r2SCAN+SOC gives Mg3La3Pt2Pd (P-62m) a unit cell volume (Z = 1) of 212.7 Å³ and a volume per atom of 23.64 Å³. MS-PBEl gives Sr3PbHf2O9 (P-3m1) a cell volume (15 atoms) of 218.2 Å³. r2SCAN gives Ba4 O4 Rb1 (I4/mmm, tetragonal) a volume of the conventional unit cell (18 atoms) of 469.3 Å³. optB88-vdW predicts that Ge8 S1 Te7 (Pmmm, orthorhombic) has a volume of the unit cell of 439.1 Å³ and a number of formula units Z of 1. HSE06+D3 predicts that C9H6AuClN3PS3 (P-1, triclinic) has a unit cell volume of 696.9 Å³, a number of formula units Z of 2 and a volume per atom of 14.52 Å³. r2SCAN gives As3 F1 Mg5 O12 (P63/m, hexagonal) a unit-cell volume of 473.8 Å³ and a number of formula units Z of 2. r2SCAN predicts that P1 Se2 Si1 Y4 (P2/m, monoclinic) has a volume of the unit cell of 193.3 Å³ and a number of atoms in the cell of 8. PBE0 gives trilithium hexafluoroaluminate (R3, rhombohedral) a conventional cell volume (hexagonal axes) of 280.8 Å³, a number of formula units Z of 3 and a volume per atom of 9.360 Å³. r2SCAN gives Cr2 Ga2 V3 (C2/m, monoclinic) a unit-cell volume (14 atoms) of 190.5 Å³ and a volume per atom of 13.61 Å³. PBE+D3 gives MgZnO2 (P4/mmm) a volume of the unit cell of 38.85 Å³ and a number of formula units Z of 1. PBE gives As2 Mg1 Ru1 (R3m, rhombohedral) a conventional cell volume (hexagonal axes, Z = 3) of 285.0 Å³. revPBE+D3 predicts that brownmillerite-type Sr2Co2O5 (Ima2, orthorhombic) has a volume of the unit cell (Z = 4) of 470.2 Å³.